First-principles data

GaAuPt6 in P4/mmm, substitutional Li impurity at the Au site (Li_Au), 1 in 4
functional: PET-OMAD-S (machine-learned potential)
substitution energy E_sub: -1.6 eV